r²SCAN predicts that V2FeRh [P4/mmm] has a distance to the convex hull of 121 meV/atom, a cohesive energy (E_coh) of 5.05 eV per atom, a density of states at the Fermi level of 0.90 per eV per atom, a γ_band of 8.52 mJ/(mol K²) and a ρ of 8.19 g/cm3.
r²SCAN predicts that SrNiSn3 [Cmmm] has a distance to the convex hull of 2 meV/atom, a cohesive energy (E_coh) of 3.69 eV per atom, a density of states at the Fermi level of 0.37 per eV per atom, a γ_band of 4.35 mJ/(mol K²), a ρ of 6.64 g/cm3 and a SOC-corrected formation energy of -0.444 eV per atom.
PBEsol+DMFT predicts that BaCoCuP2 [I-4m2] has an electronic specific heat coefficient of 11.285 mJ/(mol K²).
r²SCAN gives LaNi6Ga4 [P-6m2] a distance to the convex hull of 48 meV/atom, a cohesive energy (E_coh) of 4.33 eV per atom, a density of states at the Fermi level of 0.62 per eV per atom, a γ_band of 16.2 mJ/(mol K²) and a ρ of 8.27 g/cm3.